| Formula | Space group | expt. | Functional | Remark | Result |
|---|---|---|---|---|---|
| Pd2AuTe4 | C2/m | - | r2SCAN+rVV10 | - | energy above hull 102 meV/atom; cohesive energy 3.44 eV/atom; states at Fermi level 0.52 per eV per atom; unenhanced Sommerfeld coefficient 8.61 mJ/(mol K²); density 8.96 g/cm³; formation energy with spin-orbit coupling -0.191 eV/atom |
| CsCl-type barium telluride (BaTe) | - | BaTe (Fm-3m): standard entropy 99.6 J/(mol K) (298 K) | r2SCAN+rVV10, harmonic | - | ratio of the lowest phonon gap's upper edge to its lower (1 if there is no gap) by r2SCAN 1; zero-point energy by r2SCAN 13.7 meV per atom; vibrational entropy at 298 K by r2SCAN 104.6 J/(mol K) |
| YScRhPt | P4mm | - | PBEsol+DMFT | - | electronic heat capacity coefficient γ 6.596 mJ/(mol K²) |
| amorphous C57H43 at 1.825 g/cm³ | - | - | r2SCAN+rVV10 | a learned potential made the glass | vibrational entropy at 300 K 0.640 k_B per atom; zero-point energy 229 meV/atom |